At the DFT (r2SCAN) level, CoInTiSe3 (P21/m) shows an average spin moment per Co atom including induced moments of 1.78 μ_B. According to r2SCAN+U, BiFeAs$_2$O$_8$ (I-4m2) has an average spin moment per Fe atom including induced moments of 5 μ_B. According to r2SCAN+U, manganese tungstate (#15) (remark: Some of its fitted couplings may be false, so none of these values can be relied on) has an average spin moment per Mn atom including induced moments of 5 μ_B. According to DFT (r2SCAN), MnLuFrSe$_3$ (Cmcm) has an average spin moment per Mn atom including induced moments of 4.89 μ_B. At the r2SCAN+U+rVV10 level, Rb4VBr6 (R-3c) shows an average spin moment per V atom including induced moments of 3 μ_B. At the DFT (r2SCAN) level, CoTiSi (P-62m) shows an average spin moment per Co atom including induced moments of 0.74 μ_B. At the DFT (r2SCAN) level, AuZnF$_6$ (P2$_1$/c) shows an average spin moment per Au atom including induced moments of 1 μ_B. According to DFT (r2SCAN), GaNiDy$_3$Se$_7$ (P6$_3$) has an average spin moment per Ni atom including induced moments of 1.9 μ_B. At the DFT (r2SCAN) level, NbBa$_2$F$_8$ (Cm) shows an average spin moment per Nb atom including induced moments of 1 μ_B. At the r2SCAN+U level, EuCaAsCl (R3m) shows an average spin moment per Eu atom including induced moments of 6.98 μ_B. According to r2SCAN+U, CoBa$_3$O$_4$ (C2/c) has an average spin moment per Co atom including induced moments of 3 μ_B. According to r2SCAN+U, CrSO$_4$·3H$_2$O (Cc) has an average spin moment per Cr atom including induced moments of 4 μ_B. At the r2SCAN+U level, PaCrCd$_4$O$_8$ (R3m) shows an average spin moment per Cr atom including induced moments of 3 μ_B. According to r2SCAN+U, cubic perovskite VCsF$_3$ has an average spin moment per V atom including induced moments of 3 μ_B. At the r2SCAN+U+rVV10 level, RbCoScCl6 (C2) shows an average spin moment per Co atom including induced moments of 3 μ_B. According to DFT (r2SCAN), TcSnF$_6$ (R-3) has an average spin moment per Tc atom including induced moments of 3 μ_B. At the r2SCAN+U level, CoMgTeO$_6$ (P-31c) shows an average spin moment per Co atom including induced moments of 1 μ_B. At the r2SCAN+rVV10 level, IrNaCl$_6$ (C2/c) shows an average spin moment per Ir atom including induced moments of 2 μ_B. According to DFT (r2SCAN), IrSr$_2$Li$_3$O$_6$ (P-1) has an average spin moment per Ir atom including induced moments of 2 μ_B. At the DFT (r2SCAN) level, VTaSr$_2$O$_6$ (I4/m) shows an average spin moment per V atom including induced moments of 1.93 μ_B.